DFT results

zinc aluminum telluride (ZnAl2Te4) in I-4, T/K = 600 / r2SCAN+rVV10 / ω at 50% κ_ph accumulation: 35 1/cm / ω at 90% κ_ph accumulation: 75 1/cm
Ni3Au2Sn2 in R-3m / DFT (r2SCAN) / unscreened free-electron (Drude) plasma energy: 5.64 eV / minimum principal-axis bare plasma energy ħω_p,min: 4.72 eV / lowest plasmon energy: 13.20 eV / plasmonic quality factor −ε_1/ε_2 at 633 nm: 0.25 / solar absorptance of an opaque sample: 38 % / T_lum (film thickness 10 nm): 34 %